DFT results

Calculations on the Ta-W compound Ta<sub>3</sub>W [Cmcm] with r²SCAN yield a spectral reflectance R(λ) at 450 nm of 47 %, a spectral reflectance R(λ) at 550 nm of 45 %, a spectral reflectance R(λ) at 633 nm of 47 % and a spectral reflectance R(λ) at 650 nm of 49 %.
Calculations on GeIr<sub>2</sub>O<sub>7</sub> [P2<sub>1</sub>/c] with r2SCAN+rVV10 yield a site magnetic moment (max.) of 0.28 μB and an energy of the lowest non-ferromagnetic order relative to the ferromagnetic state of -20 meV per magnetic atom.
With r2SCAN+rVV10, we obtain for Ta(110) on ThO2(110) (fluorite structure) an interface spacing of 2.33 Å.
Calculations on W2FeB2 [P4/mbm] with r²SCAN yield a modulus of rigidity of 198 GPa, an elastic modulus of 492 GPa, a ν of 0.24, a ρ of 14.1 g/cm3, a bulk modulus B of 318 GPa and an A<sub>U</sub> of 0.29.
With PBEsol+DMFT, we obtain for the Fe-Pt-Ni compound Fe<sub>4</sub>Pt<sub>3</sub>Ni [C2/m] a maximum dynamically screened moment of a d shell in the paramagnetic state of 2.476 μB and a maximum instantaneous local moment of a d shell of 2.745 μB.
With r2SCAN+rVV10, we obtain for Y6AlTe2 [P-62m] an yttrium 4d occupation number per atom of 2.2, a band center ε_4d − E<sub>F</sub> of occupied Y states of -1.59 eV, an aluminum 3p occupation number per atom of 2.5, a band center ε_3p − E<sub>F</sub> of occupied Al states of -1.59 eV, a tellurium 5s occupation number per atom of 1.6 and a band center ε_5s − E<sub>F</sub> of occupied Te states of -12.71 eV.
With PBEsol, we obtain for a sheet of YInI6 an ionization potential (IP) of 6.43 eV.
With r²SCAN, we obtain for the cesium bismuth selenide CsBiSe<sub>3</sub> [P-1] (no spin) a ρ of 5.27 g/cm3 and a crystal binding energy relative to isolated atoms of 2.83 eV/atom.